First-principles data

Calculations on Br<sub>8</sub>PbSn<sub>3</sub> in R-3m, rhombohedral with r2SCAN with spin–orbit coupling yield an energy separation of the spin-split valence bands of 0.00 meV, a linear-in-k valence-band spin-splitting parameter of 0.00 eV Å, a conduction-band spin splitting of 0.00 meV and a spin-splitting strength α in the conduction band of 0.00 eV Å.
With r2SCAN, we obtain for V6CoAs in Pm-3 a cell volume per atom of 12.8 Å³/atom.
With r2SCAN+U, we obtain for BaMnO<sub>6</sub>Tc in P312, trigonal a heat of formation of -2.15 eV per atom.
Calculations on K<sub>3</sub>S<sub>6</sub>Se<sub>6</sub>Ta<sub>8</sub>Te<sub>4</sub> in P-6m2, hexagonal with r2SCAN (remark: the magnetic order is undecided) yield a largest site-resolved magnetic moment of 0.18 Bohr magnetons, a magnetization of 0.00 T, an abs(P(E<sub>F</sub>)) of 0.00 % and a FM stabilisation energy against the most favourable competing order of -3 meV per magnetic atom.
Calculations on LaRhSi in P213 with r2SCAN yield a La phonon band center of 87 cm^-1, a Rh phonon band center of 136 cm^-1 and a Si phonon band center of 297 cm^-1.
Calculations on a complex of Ga replacing Si and S replacing C in 4H-CSi in P6<sub>3</sub>mc, hexagonal with HSE06 yield a total spin moment for q = +1 of 0 Bohr magnetons and a total spin moment for q = 0 of 1 Bohr magnetons.
With r2SCAN, we obtain for CaF<sub>8</sub>In<sub>2</sub> in C2/m, monoclinic (remark: elastically unstable) an elastic constant C<sub>46</sub> of -15.4 GPa.
Calculations on Cu2ZnSiS4 in Pmn21 (at 600 K) with r2SCAN yield a κ<sub>L</sub> of 3.4 W m⁻¹ K⁻¹, an isotopically pure lattice thermal conductivity of 3.4 W m⁻¹ K⁻¹, a lattice thermal conductivity of a polycrystal with 100 nm grains of 1.8 W m⁻¹ K⁻¹, a lattice thermal diffusivity of 1.5 mm²/s, a C<sub>V</sub>/V of 2.23 MJ/(m³ K) and a mode-heat-capacity-weighted average anharmonic linewidth as a percentage of frequency of 5.3.
Calculations on PmPo in Fm-3m, cubic with r2SCAN+rVV10 yield a reflectance at a wavelength of 450 nm of 22 %, a reflectance at a wavelength of 550 nm of 14 %, a reflectance at a wavelength of 633 nm of 26 % and a reflectance at a wavelength of 650 nm of 29 %.
Calculations on AlBFe<sub>6</sub>Ga in P-6, hexagonal (ferromagnetically ordered) with PBEsol yield a unit-cell parameter a of 6.352 angstrom, a unit-cell parameter c of 2.824 angstrom, a D<sub>calc</sub> of 7.447 g/cm3 and an average distance from each atom to its closest neighbor of 2.245 angstrom.
Calculations on AuTh<sub>2</sub> in I4/mcm, tetragonal with r2SCAN yield a heat of formation of -0.46 eV per atom.
With r2SCAN, we obtain for YCo2GeB in I4mm a closest Co–B contact distance of 2.04 angstrom, a closest Co–Ge contact distance of 2.30 angstrom and a closest Y–Co contact distance of 2.86 angstrom.